First-principles data

BaPdP in P21/c by r2SCAN+rVV10 -> energy above hull 9 meV/atom, cohesive energy 4.51 eV/atom, density 6.12 g/cm³
K2MgFeCl6 (potassium magnesium iron chloride) in C2/m, monoclinic by r2SCAN+U -> energy above hull 24 meV/atom, density 2.56 g/cm³
nickel metaphosphate in C2/c, monoclinic by r2SCAN+U -> energy above hull 0.0 meV/atom, density 3.46 g/cm³
Cu2GdCeO2S2 in P4mm, tetragonal by r²SCAN -> energy above hull 36 meV/atom, cohesive energy 5.63 eV/atom, density 6.78 g/cm³
K3V2Cl9 (potassium vanadium chloride) in P63/mmc, hexagonal by r2SCAN+U+rVV10 -> energy above hull 3 meV/atom, density 2.54 g/cm³
C14H8F16I2N2 in P-1, triclinic by r2SCAN+rVV10 -> energy above hull 295 meV/atom, cohesive energy 4.49 eV/atom, density 2.49 g/cm³, formation energy with spin-orbit coupling -0.844 eV/atom
iron(III) tellurite in Pnma, orthorhombic by r2SCAN+U -> energy above hull 5 meV/atom, density 5.27 g/cm³, formation energy with spin-orbit coupling -1.336 eV/atom
Ag2NiTi2S6 (silver nickel titanium sulfide) in P-31m, trigonal by r²SCAN -> energy above hull 36 meV/atom, cohesive energy 4.32 eV/atom, density 4.61 g/cm³
C4H12AlF5N10 in Fdd2, orthorhombic by r2SCAN+rVV10 -> energy above hull 85 meV/atom, cohesive energy 4.45 eV/atom, density 1.94 g/cm³
FrNbSe3 (francium niobium selenide) in P63mc, hexagonal by r2SCAN+rVV10 -> energy above hull 0.0 meV/atom, density 5.89 g/cm³, formation energy with spin-orbit coupling -1.135 eV/atom
copper niobate in C2/m, monoclinic by r²SCAN -> energy above hull 53 meV/atom, cohesive energy 6.12 eV/atom, density 5.27 g/cm³ [measured: CuNb2O6 (phase not stated): density = 5.6 g/cm³]
Li4NpS5 (lithium neptunium sulfide) in I4/m, tetragonal by r²SCAN -> energy above hull 70 meV/atom, cohesive energy 3.96 eV/atom, density 3.89 g/cm³, formation energy with spin-orbit coupling -1.431 eV/atom
wurtzite-derived Mg2SbN3 by r²SCAN -> energy above hull 0.0 meV/atom, cohesive energy 3.92 eV/atom, density 4.35 g/cm³, formation energy with spin-orbit coupling -0.526 eV/atom
C2H6BF4N5 in P-1, triclinic by r2SCAN+rVV10 -> energy above hull 81 meV/atom, cohesive energy 4.57 eV/atom, density 1.93 g/cm³
CsAg2TaS4 (cesium silver tantalum sulfide) in Ama2, orthorhombic by r2SCAN+rVV10 -> energy above hull 0.0 meV/atom, cohesive energy 4.38 eV/atom, density 4.85 g/cm³, formation energy with spin-orbit coupling -0.907 eV/atom
Rb8Sb2Po in Immm, orthorhombic by r2SCAN+rVV10 -> energy above hull 0.0 meV/atom, cohesive energy 2.01 eV/atom, density 3.80 g/cm³, formation energy with spin-orbit coupling -0.653 eV/atom